At the TPSS level, VO2 [Cmcm] shows a magnetic moment per atom of 0.33 μ_B/atom.
According to GGA-PBEsol, Fe14CoCd [Cmmm] has a magnetic moment per atom of 2.10 μ_B/atom.
At the r²SCAN level, AlTe [P63/mmc] shows a magnetic moment per atom of 0.00 μ_B/atom.
At the r²SCAN level, tetragonal FeRuPt2 [#139] shows a magnetic moment per atom of 1.05 μ_B/atom.
At the r²SCAN level, triclinic Gd4Zr3O12 [#2] shows a magnetic moment per atom of 0.00 μ_B/atom.
At the r²SCAN level, tetragonal MnRuAl2 [#123] shows a magnetic moment per atom of 0.00 μ_B/atom.
At the r²SCAN level, monoclinic Sc8IrAg2 [#12] shows a magnetic moment per atom of 0.07 μ_B/atom.
According to r²SCAN, monoclinic Cu8Au2Si [#12] has a magnetic moment per atom of 0.00 μ_B/atom.
According to r²SCAN, monoclinic Ba2Ir3O8 [#12] has a magnetic moment per atom of 0.00 μ_B/atom.
At the optB88-vdW level, orthorhombic WCr5 [#65] (remark: doubtful: the run may have ended in a false, metastable or unconverged electronic or spin state) shows a magnetic moment per atom of 0.00 μ_B/atom.
At the optB88-vdW level, PtCo2Rh3Al6 [Cmmm] shows a magnetic moment per atom of 0.06 μ_B/atom.
According to DFT-LDA, tetragonal MnCo2InN [#123] has a magnetic moment per atom of 0.28 μ_B/atom.
According to r²SCAN, rhombohedral TaCo2Ni [#166] has a magnetic moment per atom of 0.24 μ_B/atom.
According to r²SCAN, orthorhombic Co3Ga2Ge [#65] has a magnetic moment per atom of 0.32 μ_B/atom.
At the r2SCAN+rVV10 level, orthorhombic Sm2CuS [#63] (remark: 4f moments left out) shows a magnetic moment per atom of 0.00 μ_B/atom.
According to r2SCAN+rVV10, Cu2SiO3(SeO3) [P1] has a magnetic moment per atom of 0.00 μ_B/atom.
According to GGA-PBEsol, UAl3 [Pm-3m] (+2.25% uniaxial strain along [001]) (remark: not the ground state) has a magnetic moment per atom of 0.57 μ_B/atom.
According to r²SCAN, stannite Cu2ZnGeSe4 has a magnetic moment per atom of 0.00 μ_B/atom.
According to HSE, tetragonal CoPt(100) [#129] (d_slab = 10.7 Å) (remark: doubtful: the cells may be in different spin or electronic states, so their differences needn't come from the stated change) has a magnetic moment per atom of 1.27 μ_B/atom.
At the r²SCAN level, tetragonal ZrTa2N [#139] shows a magnetic moment per atom of 0.00 μ_B/atom.
At the r2SCAN+U+rVV10 level, KTlMoCl6 [P-31c] shows a magnetic moment per atom of 0.00 μ_B/atom.
According to r²SCAN, tetragonal MoPd3 [#139] has a magnetic moment per atom of 0.15 μ_B/atom.
At the HSEsol level, tetragonal BaMg8Cd23Se32 [#111] shows a magnetic moment per atom of 0.00 μ_B/atom.
According to r²SCAN, YTa7O19 [P-6c2] has a magnetic moment per atom of 0.00 μ_B/atom.
According to r²SCAN, Al6Am4O12Se [I-43m] has a magnetic moment per atom of 0.00 μ_B/atom.
At the r²SCAN level, rhombohedral CaRuNi3O8 [#166] shows a magnetic moment per atom of 0.45 μ_B/atom.
According to r²SCAN, monoclinic Sr3CuPtO6 [#15] has a magnetic moment per atom of 0.00 μ_B/atom.
According to HSE03, antiperovskite Mn4N (P = 6 GPa) has a magnetic moment per atom of 3.05 μ_B/atom. As measured, Mn4N (Pm-3m) at ambient pressure has a saturation moment per atom of 0.234 μB (4.2 K, ferromagnetic component, neutron diffraction).
At the r²SCAN level, hexagonal DyNi6Si4 [#187] (remark: 4f moments left out) shows a magnetic moment per atom of 0.00 μ_B/atom.
At the r²SCAN level, W3CrB3 [Cmcm] shows a magnetic moment per atom of 0.00 μ_B/atom.
According to r²SCAN, hexagonal PdCrS2 [#194] has a magnetic moment per atom of 0.00 μ_B/atom.
At the r²SCAN level, tetragonal TiVMn4Al2 [#123] shows a magnetic moment per atom of 1.05 μ_B/atom.